Calculated properties

[r²SCAN+rVV10] AlTaS4 [P2/m]: bulk modulus B_0 = 40 GPa